Calculations on hexagonal Nb1 Si1 Ti1 (P-62m) with HSE yield a density of electronic states g(E) within roughly 0.2 eV on either side of the Fermi level of 0.418 states/eV per atom.

With OFR2, we obtain for monoclinic Cu3 In2 Pd4 (C2/m) a density of electronic states g(E) within roughly 0.2 eV on either side of the Fermi level of 0.368 states/eV per atom.

Calculations on tetragonal Pd2 Y1 Zn1 (P4/mmm) with GGA-PBEsol yield a density of electronic states g(E) within roughly 0.2 eV on either side of the Fermi level of 0.411 states/eV per atom, an average Fermi velocity of 5.938 10⁵ m/s, a polycrystalline shear modulus in the Voigt-Reuss-Hill approximation of 31.29 GPa, an E_VRH of 86.35 GPa, a single-crystal elastic constant C11 of 136.2 GPa and a single-crystal elastic constant C12 of 102.2 GPa.

Calculations on hexagonal Al2 Hf1 (P6/mmm) with GGA-PBEsol yield a density of electronic states g(E) within roughly 0.2 eV on either side of the Fermi level of 0.436 states/eV per atom, an average Fermi velocity of 6.225 10⁵ m/s, a polycrystalline shear modulus in the Voigt-Reuss-Hill approximation of 67.76 GPa, an E_VRH of 170.5 GPa, a single-crystal elastic constant C11 of 195.9 GPa and a single-crystal elastic constant C12 of 83.18 GPa.

With r²SCAN, we obtain for θ-TaN ((10-10) plane strained biaxially by +1.5%) a density of electronic states g(E) within roughly 0.2 eV on either side of the Fermi level of 0.025 states/eV per atom, a ΔE vs. the undeformed cell of 11.94 meV/atom and a mean in-plane normal stress in the tension-positive convention of 11.68 GPa.

Calculations on Ti6PdAu (Pm-3) with HSE yield a density of electronic states g(E) within roughly 0.2 eV on either side of the Fermi level of 0.624 states/eV per atom.

Calculations on trigonal Ag1 Cu2 Sb2 Sr1(10-10) (P-3m1) (3.8 Å thick) with WC yield a density of electronic states g(E) within roughly 0.2 eV on either side of the Fermi level of 0.467 states/eV per atom.

Calculations on B2 FeSi with GGA-PBEsol (remark: doubtful) yield a density of electronic states g(E) within roughly 0.2 eV on either side of the Fermi level of 0.321 states/eV per atom and an average Fermi velocity of 1.595 10⁵ m/s.

Calculations on Pt2Cu3 (R-3m) (-1.2% biaxial strain in the (0001) plane) with vdW-DF-C09 yield a density of electronic states g(E) within roughly 0.2 eV on either side of the Fermi level of 0.351 states/eV per atom, a ΔE vs. the undeformed cell of 5.240 meV/atom and a mean in-plane normal stress in the tension-positive convention of -5.797 GPa.

With GGA-PBEsol, we obtain for Ba4Pd (Pm-3m) a density of electronic states g(E) within roughly 0.2 eV on either side of the Fermi level of 0.858 states/eV per atom, a polycrystalline shear modulus in the Voigt-Reuss-Hill approximation of 9.58 GPa, an E_VRH of 23.98 GPa, a single-crystal elastic constant C11 of 30.04 GPa, a single-crystal elastic constant C12 of 9.15 GPa and a single-crystal elastic constant C44 of 9.04 GPa.

Calculations on Ti4IrAu (P4/mmm) with PBEsol+SOC (remark: doubtful: the average over energy may be far from the value at the Fermi level itself, and can even change the other way) yield a density of electronic states g(E) within roughly 0.2 eV on either side of the Fermi level of 0.515 states/eV per atom.

With DFT-LDA, we obtain for orthorhombic Cu1 Ir4 Pd3 (Fmm2) a density of electronic states g(E) within roughly 0.2 eV on either side of the Fermi level of 1.232 states/eV per atom.